compound	space group	functional	result
C18H48Ge4Si	R3, no. 146	r²SCAN+rVV10	energy above hull 68 meV/atom; cohesive energy 3.99 eV/atom; density 1.52 g/cm³
TeSe3O	P1, no. 1	r²SCAN+rVV10	energy above hull 134 meV/atom; cohesive energy 2.90 eV/atom; density 4.64 g/cm³; formation energy with spin-orbit coupling -0.200 eV/atom
CsCrP2O2Se5	P1, no. 1	r²SCAN+rVV10	energy above hull 196 meV/atom; cohesive energy 3.72 eV/atom; density 4.11 g/cm³
Cs8Ga11Cl	R-3c, no. 167	r2SCAN	energy above hull 0.0 meV/atom; cohesive energy 2.34 eV/atom; density 4.21 g/cm³